Calculations on Fe8Ti3O16 (space group P-1) with r2SCAN+U yield a unit-cell volume of 306.2 Å³ and a number of atoms in the cell of 27.

With r2SCAN+rVV10, we obtain for V3O2Te4 (space group No. 12) a unit-cell volume (18 atoms) of 425.7 Å³.